Computed values

At the SevenNet-0 (machine-learned potential) level, MoCu3RuNi3 (Pmm2) shows a volume of the conventional unit cell of 98.42 Å³ and a number of formula units Z of 1.
At the PBE level, Cl1 I2 Rb1 (#62) shows a volume of the conventional unit cell (16 atoms) of 683.4 Å³ and a volume per atom of 42.71 Å³.
According to rev-vdW-DF2, Se3 Ta1 Te1 W1 (#156) has a volume of the conventional unit cell of 135.2 Å³ and a number of formula units Z of 1.
According to MACE-MPA-0 (machine-learned potential), MnCuAg2 (P4/mmm) (remark: not the ground state) has a volume of the conventional unit cell (4 atoms) of 63.83 Å³.
According to HSE06+D3, LuCoC2 (Amm2) has a volume of the conventional unit cell of 87.36 Å³ and a number of formula units Z of 2.
According to rev-vdW-DF2, Ca2In2Te5 (P-3m1) has a volume of the conventional unit cell (9 atoms) of 320.3 Å³.
According to r2SCAN+rVV10, I2 P4 S3 (#122) has a volume of the conventional unit cell (Z = 8) of 2059 Å³ and a volume per atom of 28.60 Å³.
According to EAM (force field), Al4 Co1 Ni1 Pt4 (#38) (remark: doubtful: it relaxed to a cell whose proportions differ from the given one's by over 8%) has a volume of the conventional unit cell of 286.2 Å³ and a number of atoms in the cell of 20.
At the MACE-MPA-0 (machine-learned potential) level, Ga3 Nb1 Sc4 (#139) shows a volume of the conventional unit cell (16 atoms) of 306.6 Å³.
According to PBEsol, Sc3InAl2N6 (C2) has a volume of the conventional unit cell (24 atoms) of 251.9 Å³.
At the r2SCAN level, Sb1 Si1 Zr1 (#62) shows a volume of the conventional unit cell of 247.0 Å³ and a number of formula units Z of 4.
At the r2SCAN level, delta-NbNi3 shows a volume of the conventional unit cell (Z = 2) of 96.30 Å³.
At the PBEsol level, Pb1 Se1 Te1 Zn1 (#156) shows a volume of the conventional unit cell (Z = 1) of 125.5 Å³.
At the r2SCAN level, Cu3Pt (R-3m) shows a volume of the conventional unit cell (hexagonal axes, Z = 3) of 153.1 Å³ and a volume per atom of 12.76 Å³.
According to r2SCAN, Pt2 Sn3 (#194) has a volume of the conventional unit cell of 235.8 Å³ and a number of formula units Z of 2.
According to r2SCAN, Al4 Co5 Mn1 (#123) has a volume of the conventional unit cell (10 atoms) of 114.3 Å³ and a volume per atom of 11.43 Å³.
According to r2SCAN, B1 Ba1 Cu1 Gd1 O5 (#100) has a volume of the conventional unit cell (18 atoms) of 222.5 Å³.
According to PBEsol, In3 Ni4 Si3 (#6) has a volume of the conventional unit cell of 148.9 Å³ and a number of formula units Z of 1.
According to PET-OMat-S (machine-learned potential), Cl5 K2 Mo1 O1 (#107) has a volume of the conventional unit cell of 498.8 Å³ and a number of formula units Z of 2.
At the PBE level, Ti6V13Ga7 (R-3m) shows a volume of the conventional unit cell (hexagonal axes, Z = 3) of 1159 Å³.
According to r2SCAN, Ni1 P1 Tm1 (#194) has a volume of the conventional unit cell (Z = 4) of 193.3 Å³ and a volume per atom of 16.11 Å³.
At the PBEsol level, Ca1 Mg2 S3 (#164) shows a volume of the conventional unit cell of 113.8 Å³, a number of formula units Z of 1 and a volume per atom of 18.96 Å³.
At the SevenNet-0+D3(BJ) (machine-learned potential) level, CaSiO3 (P212121) shows a volume of the conventional unit cell of 270.0 Å³ and a number of formula units Z of 4.
At the PBE+U level, Co3 F12 Hf1 Rb2 (#166) shows a volume of the conventional unit cell (hexagonal axes, 54 atoms) of 938.5 Å³.
At the r2SCAN0 level, B2 Mg1 O4 (#5) shows a volume of the conventional unit cell of 639.2 Å³ and a number of formula units Z of 12.
At the HSE12 level, As2 Fe1 Hf4 Zr2 (#38) shows a volume of the conventional unit cell of 340.0 Å³ and a number of atoms in the cell of 18.
According to LDA, Zr3Zn (Pm-3m) has a volume of the conventional unit cell of 76.36 Å³ and a number of formula units Z of 1.
According to PBEsol, Nb1 Ti3 (#225) has a volume of the conventional unit cell of 266.7 Å³ and a number of atoms in the cell of 16.
According to PBE, ThCr2Si2-type SrPd2Sb2 (I4/mmm) has a volume of the conventional unit cell (Z = 2) of 246.5 Å³.
According to BEEF-vdW, Mo2 Ni1 Pd11 Zn2 (#139) has a volume of the conventional unit cell of 484.8 Å³ and a number of atoms in the cell of 32.
At the PBE level, N2 Nb1 Ta1 (#187) shows a volume of the conventional unit cell of 44.15 Å³ and a number of formula units Z of 1.
At the LDA level, Au3 Hg1 Mg2 Y2 (#107) shows a volume of the conventional unit cell (Z = 2) of 316.7 Å³ and a volume per atom of 19.79 Å³.